DFT results

[r2SCANh] CsFe(SO4)2 (space group P-3): net magnetic moment = 0.00 μB per formula unit
[PBE] C15 GdPt2: total magnetic moment = 0.00 μB per formula unit
[HSE06] Mn3CuPtNi7 (space group Pmmm, #47) (remark: another spin order may be lower): magnetic moment = 17.43 μB/formula unit
[PBE+U] MnB3O6 (space group Ibam, #72) (remark: another spin order may be lower): total magnetic moment per formula unit = 4.0 μ_B
[r²SCAN] NiSn (space group P63/mmc, #194): magnetic moment per formula unit = 0.00 μB
[LDA] vanadium diselenide (space group R3m, #160): total spin moment per formula unit = 0.34 μB
[r²SCAN] HfTaC (space group P3m1, #156) (remark: the magnetic order is undecided): total spin moment per formula unit = 0.4 μB
[r²SCAN] Tl4In2Cr3HfTi2Se16 (space group P-1, #2) (remark: the magnetic order is undecided): net moment = 2.80 μB/formula unit
[r2SCAN+U] Ba4CrF10 (space group I4, #79) (remark: the magnetic order is undecided): net moment per formula unit = 4.00 μB
[r2SCAN+rVV10] ZrVO4 (space group Pc) (remark: another spin order may be lower): net magnetic moment = 1.00 μB per formula unit
[LDA] NiHgO4 (space group Amm2, #38): total spin moment = 0.00 μB per formula unit
[r2SCAN+rVV10] Fr2EuH4 (space group I4/mmm, #139): magnetic moment per formula unit = 0.00 μB
[r²SCAN] RuBe3 (space group Pnma, #62): magnetic moment = 0.00 μB/formula unit
[r²SCAN] C40 tantalum disilicide: magnetic moment = 0.00 μB/formula unit
[HSEsol] SrAl2C2 (space group P-3m1, #164): net moment = 0.00 μB/formula unit
[r²SCAN] Na4InFe3O8 (space group C2/m, #12) (remark: another spin order may be lower): total spin moment = 5.01 μB per formula unit
[r²SCAN] PtP2 (space group C2/c): magnetic moment = 0.00 μB/formula unit
[HSE06] TlAlO2 (space group Fd-3m): total spin moment = 0.00 μB/formula unit
[PBE+U] hexagonal CsNiF3 (space group P63/mmc): total magnetic moment = 2.0 μB/formula unit
[r2SCAN+U+rVV10] Fr2MnBr5 (space group I4mm, #107): magnetic moment per formula unit = 4.0 μB
[PBE] CdMnBi2 (space group P4/nmm): magnetic moment per formula unit = 0.00 μB
[r²SCAN] Ca3Ir4Al4 (space group I-43m, #217): magnetic moment per formula unit = 0.00 μB
[r²SCAN] Tb2Mg2Ru (space group I4/mmm, #139) (remark: 4f moments left out): total magnetic moment = 0.00 μB per formula unit
[r²SCAN] Ir3CuSn4 (space group I-42m, #121): magnetic moment = 0.00 μB/formula unit